1. PdCoNi₄ (No. 47): MACE-MPA-0 (machine-learned potential) heat of formation 0.02 eV/atom
2. Zn2SnGeS6 (R3): r2SCAN+D3(BJ) heat of formation -0.57 eV/atom
3. FeGe2 (P42/mnm): LDA (remark: doubtful: it includes the strain energy of another functional's geometry) heat of formation -0.05 eV/atom
4. Rb6InP3 (P1): r2SCAN+rVV10 heat of formation -0.46 eV/atom
5. RbVO2(SeO4)·3H2O (P21): r²SCAN heat of formation -1.38 eV/atom
6. Ga₂BN₂Sb (No. 8): PBEsol heat of formation -0.24 eV/atom
7. CaCr₂O₄ (calcium chromite) (No. 59): r2SCAN+U heat of formation -2.70 eV/atom; vs experiment: CaCr2O4 (phase not stated): formation enthalpy = -1830 kJ/mol (298 K)
8. C4H10N2S4 (P21/c): rVV10 heat of formation -0.17 eV/atom